{"formula": "Zn3CaCs2F12", "sg": "R-3m, rhombohedral", "xc": "r2SCAN meta-GGA", "magnetic moment per formula unit [μB]": 2.00}
{"formula": "PtPb2I6", "sg": "P-1, triclinic", "xc": "r2SCAN+rVV10", "magnetic moment [μB per formula unit]": 0.00}
{"formula": "AgSbSe2", "sg": "Fd-3m, cubic", "xc": "r2SCAN meta-GGA", "total magnetic moment [μB/formula unit]": 0.00}
{"formula": "Mn2Sc Laves phase", "xc": "vdW-DF3-opt2", "remark": "in its own antiferromagnetic order", "total magnetic moment [μB per formula unit]": 0.00}